1. trigonal silver aluminum sulfide (space group P3m1): RPA@r2SCAN formation energy -1.0 eV per atom
2. hexagonal In4Mg6Ca (space group P-6m2): r²SCAN resistivity times mean free path along worst axis 22.8 ×10⁻¹⁶ Ω m²
3. Pb3SnSe4 (space group Cmmm): r²SCAN elastic Debye temperature 214.9 K
4. rhombohedral CuRhNi2Sc4 (space group R-3m): r²SCAN width of hyperbolic range 0.00 eV, mean interband ε2 from 800 to 2500 nm 28